| Compound | Space group | Case | Functional | Remark | Result |
|---|---|---|---|---|---|
| Sr2InTaO6 | P21/c, No. 14 | - | r²SCAN | - | mean on site force constant (Sr) 107 N/m; mean on site force constant (In) 285 N/m; mean on site force constant (Ta) 498 N/m; mean on site force constant (O) 187 N/m |
| Ba2LaF7 | P21/c | - | r²SCAN | - | nearest neighbours (La–F) 2.38 Å; nearest neighbours (Ba–F) 2.59 Å |
| SrEuBr4 | P2/m, No. 10 | - | r2SCAN+rVV10 | - | magnetic moment 1.2 μB/atom |
| KAlSiO4 | P31c | (11-20) surface, ending in O over KAlSiO, from the bulk band edges | HSE06 | - | surface ionization energy 8.9 eV |
| CdC2O2N2H6I2 | P-1, No. 2 | - | r2SCAN+rVV10 | - | highest phonon frequency 3583 cm-1; highest longitudinal phonon frequency at gamma 3583 cm-1 |
| CuCoPu2O8 | Cmmm, No. 65 | - | HSE06 | - | calculated band gap 1.8 eV |
| Hf3SnO8 | P2, No. 3 | tin self-interstitial | HSE06 | further charges may be stable | transition level above valence band (+4/+2) 3.32 eV; transition level below conduction band (+4/+2) 2.18 eV; transition level above valence band (+2/0) 4.20 eV; transition level below conduction band (+2/0) 1.31 eV |
| KPuSe2 | R-3m, No. 166 | - | r2SCAN+rVV10 | - | electron effective mass 11.00 m_e |
| Ta4Cr3 | I4/mmm, No. 139 | - | HSE06 | - | density of states within about 0.2 eV of the Fermi level 0.922 states/eV per atom |
| MgV3O8 | P21/c | - | r2SCAN+U | - | mean Bader basin volume (Mg) 4.8 Å³; mean Bader basin volume (V) 7.4 Å³; mean Bader basin volume (O) 15.2 Å³ |
| ordered Sc2Te2.5Se0.5 | C2/m, No. 12 | - | r2SCAN+rVV10 | - | sunlight absorbed by an opaque piece 63 %; daylight through a 10 nm film 33 %; width of hyperbolic range 0.04 eV; mean interband ε2 from 800 to 2500 nm 2.4 |
| Ag3ScCl6 | R-3 | - | r²SCAN | - | energy above hull 14 meV/atom; cohesive energy 3.39 eV/atom; density 4.08 g/cm³ |
| LaFeTh2N5 | I4/mcm | - | r²SCAN | - | electrons per atom (filled shells, Th 6d) 1.6; band centre from the Fermi level (filled shells, Th 6d) -3.63 eV; electrons per atom (filled shells, Th 5f) 0.7; band centre from the Fermi level (filled shells, Th 5f) -2.53 eV; electrons per atom (filled shells, N 2p) 4.0; band centre from the Fermi level (filled shells, N 2p) -3.18 eV |
| InGaAl2Sb4 | P-4m2, No. 115 | - | PBEsol+D3 | - | formation energy -0.1 eV/atom |
| HfNbZn | Amm2, No. 38 | - | r²SCAN | - | colour CIELAB (L*) 78; colour CIELAB (a*) 1; colour CIELAB (b*) -1; colour CIELAB (C*) 2 |
| Nb4CoRh5 | P-1, No. 2 | - | r²SCAN | - | electrons per atom (filled shells, Nb 4d) 4.1; band centre from the Fermi level (filled shells, Nb 4d) -2.79 eV; electrons per atom (filled shells, Co 3d) 7.7; band centre from the Fermi level (filled shells, Co 3d) -2.17 eV; electrons per atom (filled shells, Rh 4d) 8.2; band centre from the Fermi level (filled shells, Rh 4d) -3.11 eV |
| CaIr4P3 | P4/mmm, No. 123 | - | r²SCAN | - | absorption of a small sphere in water (400 to 700 nm) 12 μm²/μm³; absorption of a small sphere in water (700 to 1350 nm) 4.4 μm²/μm³ |
| YZn4Ge2 | R-3m, No. 166 | - | r²SCAN | - | magnetic moment 0.0 μB/atom |
| Sr4AgAs | P2/m, No. 10 | - | r2SCAN+D3(BJ) | - | lowest optical phonon at the zone centre (negative if imaginary) 39.56 cm⁻¹ |
| MgScVO4 | C2/m | - | r2SCAN+U | - | magnetic moment 0.0 μB/atom |
| Ti2MnRh3 | Cmmm | - | r²SCAN | - | magnetisation 0.61 T; spin polarisation at Fermi level -27 % |
| Cu4AlS4 | I-42m, No. 121 | - | r²SCAN | - | mean Bader charge (Cu) 0.53 e; mean Bader charge (Al) 2.34 e; mean Bader charge (S) -1.11 e |
| TiVWMo | F-43m, No. 216 | - | r²SCAN | - | electrons per atom (filled shells, Ti 3d) 2.9; band centre from the Fermi level (filled shells, Ti 3d) -1.64 eV; electrons per atom (filled shells, V 3d) 3.9; band centre from the Fermi level (filled shells, V 3d) -1.57 eV; electrons per atom (filled shells, W 5d) 5.0; band centre from the Fermi level (filled shells, W 5d) -2.32 eV |
| Cs2SnH6 | Fm-3m, No. 225 | - | PBEsol | - | lowest optical phonon at the zone centre (negative if imaginary) 63.45 cm⁻¹ |
| FeNiRh | Imm2, No. 44 | - | r²SCAN | - | states at the Fermi level 0.71 per eV per atom |
| body-centered tetragonal In(101)/hexagonal Zr(0001) | - | - | r2SCAN+rVV10 | - | work of separation 2.97 J/m²; shortest distance across 3.11 Å; contact potential -0.429 eV |
| BaZn3Al | I4mm | - | HSE06 | without LO-TO splitting | highest zone-center phonon 244 cm-1 |
| CdI2-type silicon disulfide | - | -1% uniaxial strain parallel to [11-20] | BEEF-vdW | - | energy relative to the unstrained cell 1.172 meV/atom; uniaxial stress, positive in tension -1.836 GPa |
| Ca3AlSb3 | Pnma, No. 62 | (100) facet, outermost layer Sb, subsurface Ca | r2SCAN+rVV10 | - | tensile surface stress averaged over directions 0.8 N/m |
| AlB2-type YSi2(10-10)/orthorhombic In4Se3(010) | - | - | r2SCAN+rVV10 | - | shortest distance across 2.94 Å; interface dipole 0.01 eV |
| K3BAs2 | C2/c, No. 15 | iron dopant on a potassium site, Wyckoff site 8f, x = 0.2, y = 0.45, z = 0.98 | r2SCAN+rVV10 with HSE06 band edges | - | zero phonon line (electron capture at charge +1) 1.69 eV; relaxation energy (electron capture at charge +1) 0.77 eV; mean phonon energy (electron capture at charge +1) 19 meV; lower bound on the Huang Rhys factor (electron capture at charge +1) 40.2; classical barrier to nonradiative capture (electron capture at charge +1) 0.28 eV; emission peak if radiative (electron capture at charge +1) 0.93 eV |
| Ge3Sn2SeTe4 | Cm, No. 8 | - | PBEsol | doubtful: it relaxed to a cell whose proportions differ from the given one's by over 8% | formation energy -0.2 eV/atom |